DFT results

[PET-OMat, harmonic, on a structure that the potential relaxed and DFT didn't] tin niobium fluoride SnNbF6 (space group No. 12): MLIP ratio of the top to the bottom of the first phonon gap (1 if gapless) = 1, EZP (ML potential) = 44.0 meV atom⁻¹, S_vib (298 K, MLIP) = 219.2 J/(mol K)